Calculated properties

We ran DFT-r2SCAN on BiSm$_{2}$Te (R-3m, No. 166) (remark: 4f moments left out) and found that its magnetic moment per formula unit is 0.00 μB.
When S$_{18}$Ti$_{17}$ (C2, No. 5) is calculated with DFT-r2SCAN (remark: the magnetic order is undecided), the total magnetic moment is 0.00 μB per formula unit.
When Cd3MnSe4 (P-43m) is calculated with r²SCAN+rVV10, the magnetic moment is 0.00 μB per formula unit.
When GeMnN$_{2}$ (R-3m, No. 166) is calculated with MN15-L (remark: not the ground state), the total spin moment is 0.00 μB/formula unit.